Computed values

We ran r²SCAN with HSE06 band edges on a N_O center in O10 Si3 Sr1 Y2 [P-1] (2i site, fractional coordinates 0.24, 0.89, 0.49, growth regime where this defect forms most readily) and found that its E_form (EF at midgap) is 1.42 eV.
When Au1 La1 O3 [P21/m] is calculated with r2SCAN, the energy offset between the first and second valence bands is 0.26 eV.
We ran r²SCAN shifted to the HSE06 gap on Ag1 Bi1 F4 [I41/amd] and found that its refractive index at 589 nm (E ⊥ c) is 1.78 and its refractive index n in the crystallographic c direction at λ = 589 nm is 1.79.
When conduction electrons in Cd1 Te3 Zn2 [Cc] is calculated with r²SCAN + SOC, the max. power factor/τ (Seebeck magnitude ≥ 100 μV/K, T = 600 K) is 3.4 ×10¹⁰ W/(m K² s).
When Nb2 Ni1 O6 [P-1] is calculated with r²SCAN+U shifted to the HSE06 gap, the direct-transition absorption onset at α = 1 × 10⁴ cm⁻¹ is 4.32 eV, the theoretical onset energy in excess of the band gap Eg is 0.19 eV, the direct-transition absorption onset at α = 10 × 10⁴ cm⁻¹ is 4.97 eV, the direct absorption coefficient at 589 nm is 0.00 per μm and the maximum theoretical PV efficiency for a 0.5-micrometer-thick absorber (direct absorption only) is 0.0 %.
When Ag7Cu3 [P4mm] is calculated with r2SCAN, the enthalpy of formation is 0.06 eV/atom.
We ran r²SCAN+U on Cr1 O4 U1 [Pbcn] and found that its EFG Vzz (Cr) is -0.76 ×10²¹ V/m², its chromium electric field gradient (EFG) asymmetry parameter is 0.27, its unsigned quadrupole coupling constant (QCC) of Cr is 2.74 MHz and its highest NQR transition frequency for Cr is 1.39 MHz.
We ran PBEsol on Al1 Ru2 Sc3 [P4/mmm] and found that its lowest zone-centre optic mode frequency (negative when imaginary) is 110.4 cm⁻¹, its ab-plane electron-phonon resistivity at 300 K is 8.472 micro-ohm cm, its phonon-limited resistivity along the c axis at 300 K is 14.30 micro-ohm cm, its total EPC strength λ is 0.257 and its conduction-electron mean free path at 300 K is 13.29 nm.
We ran r2SCAN on F2 H1 Na3 [Immm] ([001] axis strained uniaxially by -1.6%) (remark: without LO-TO splitting) and found that its highest phonon wavenumber at q = 0 (without LO–TO splitting) is 840 cm⁻¹.
We ran HSE06 on the (010) facet of F6 Mn2 Sr1 [C2/m] (slab thickness = 6.1 Å) (remark: not the ground state) and found that its mean nearest-neighbor separation is 2.091 Å, its separation of the film's two opposite outermost atomic planes is 4.920 Å and its closest atom–atom distance is 1.930 Å.
When Gd2O3 (Ia-3) is measured, the electronic permittivity is 4.41 (square of refractive index) and the refractive index is 1.96. We ran HSE06 on cubic Gd2O3 and found that its electronic dielectric constant is 3.73, its n is 1.93, its linear birefringence is 0.000, its sub-gap reflectivity R is 0.101 and its electronic polarisability is 8.95 Å³ per formula unit.
When BaAs2S4 [P21/c] is calculated with r²SCAN+rVV10, the average Bader volume of Ba is 26.0 Å^3, the average Bader volume of As is 19.0 Å^3 and the average Bader volume of S is 27.4 Å^3.
When RuAs2(001) (Pnnm) covered by AgScO2(0001) (R-3m), fit 2 is calculated with r²SCAN+rVV10, the work of interfacial separation is 1.90 J m-2, the minimum interfacial distance is 2.48 Å and the interfacial dipole is -1.35 eV.
When Mn1 O6 Si2 Zn1 [C2/c] is calculated with HSE06, the electronic dielectric constant is 2.92, the n is 1.71, the linear birefringence is 0.044, the sub-gap reflectivity R is 0.069 and the electronic polarisability is 10.8 Å³ per formula unit.
When a (100) film of Ba2CdB2O6 (about 8 Å thick, with Pb for the outermost Ba) is calculated with EV93, the EA is 2.31 eV.
When Al1 Bi1 O3 [Pmc21] is calculated with r2SCAN, the a-axis electron effective mass is 0.35 m₀, the electron effective mass along c is 0.37 m₀ and the conduction-band effective mass along b is 0.37 m₀.
When Fe2 K6 O5 [Cm] is calculated with r²SCAN+U, the spontaneous polarization is 2.2 μC cm⁻², the upper-bound estimate of the polarization reversal barrier Eb is 2.4 meV atom⁻¹, the upper bound on the polar well depth is 2.4 meV atom⁻¹, the upper bound on the ideal switching field is 14.8 MV/cm and the E_nonpolar − E_polar is 2.4 meV atom⁻¹.
When Ti2WMoC4 [P2/m] is calculated with HSE06 (remark: doubtful: it includes the strain energy of another functional's geometry), the enthalpy of formation is -0.53 eV/atom.
We ran r2SCAN on Ir1 P1 Te1 [Pca21] and found that its B/G is 1.47, its longitudinal wave velocity is 5.48 km/s, its vt is 3.27 km/s, its average elastic wave velocity vm is 3.62 km/s, its Debye temperature TD is 406 K and its κph,min is 0.95 W/(m K).
When La2 Ni3 P1 [Fmmm] is calculated with r2SCAN, the number of electrons in occupied 3p states per P atom is 3.8 and the DOS-weighted average of E − EF over occupied P 3p states is -3.70 eV.
We ran r²SCAN + SOC on As1 Br6 K2 Rb1 [R3] and found that its valence-band spin splitting is 7 meV, its VB spin-splitting coefficient α is 0.09 eV Å, its spin-orbit-induced spin splitting in the conduction band is 8 meV and its conduction-band spin-splitting constant α is 0.09 eV Å.
We ran r2SCAN on Bi2 In1 Pd3 [Cmcm] and found that its unsigned quadrupole coupling constant (QCC) of Bi is 93.7 MHz and its highest NQR transition frequency for Bi is 15.3 MHz.
When Sc1 Se3 Si1 [R-3] is calculated with HSE06, the theoretical band gap is 2.03 eV.
We ran HSE06 on C6H12Cl4N2O2Sn [P-1] and found that its theoretical Eg^dir is 5.30 eV, its theoretical Eg^SOC is 5.15 eV and its theoretical smallest same-k valence-to-conduction gap with SOC is 5.30 eV.
When Au2 Ba1 La1 Sn2 [P-3m1] (+1.5% axial strain along [0001] at fixed cross-section) is calculated with r2SCAN, the mean nearest-neighbor separation is 3.029 Å, the minimum distance from Ba to its nearest neighbors is 3.699 Å and the longest Ba–X distance (X = first-shell neighbor) is 4.369 Å.
When Te1 Tl2 [C2/c] is calculated with r²SCAN+rVV10, the average Bader volume of Tl is 30.4 Å^3 and the average Bader volume of Te is 38.6 Å^3.
When a V_F center in F1 O4 Sb3 [P21/c] is calculated with r²SCAN with HSE06 band edges, the E_ZPL (hole capture, initial charge 0) is 2.65 eV, the relaxation energy E_rel (hole capture, initial charge 0) is 1.37 eV, the mean energy of the phonons coupled to hole capture by a centre of charge 0 is 40 meV, the classical hole capture barrier (q = 0) is 0.30 eV, the PL band maximum ħω_max for radiative capture of a VBM hole in charge state 0 is 1.28 eV and the luminescence band width at 300 K for capture of a hole by the defect with charge 0 is 0.69 eV.
We ran r²SCAN+rVV10 with HSE06 band edges on an O_Sb center in ordered AlSb0.5As0.5 [P-4m2] (at the allowed chemical potentials that minimize its formation energy) and found that its defect formation energy at the valence band maximum (q = 0) is 2.96 eV and its defect formation energy at the valence band maximum (q = -1) is 3.27 eV.
When N3 W1 Y1 [C2/c] is calculated with G0W0@r²SCAN (with r²SCAN's spin-orbit coupling added), the theoretical minimum direct band gap (G0W0+SOC) is 3.61 eV and the theoretical energy difference between the lowest direct and fundamental quasiparticle gaps (G₀W₀ including spin–orbit coupling) is 0.15 eV.
We ran HSE06 + SOC on Be1 Cd3 Te4 [I-42m] and found that its Seebeck coefficient at zero doping and 900 K with 1/τ(E) ∝ DOS(E) is -992 uV/K.
We ran LDA on ordered GeSe0.5S0.5 [Pmc21] (remark: doubtful: it relaxed to a cell whose proportions differ from the given one's by over 8%) and found that its frequency of the highest optical mode at Γ in the computed cell is 296.9 cm⁻¹ and its ΔH_mix relative to GeSe (Pnma) and GeS (Pnma) is 6.503 meV atom⁻¹.
We ran PBEsol on As1 Au3 Ba6 Sb2 [C2/c] and found that its speed of sound (shear waves, polycrystal) is 1.648 km/s and its θD from elastic constants is 171.8 K.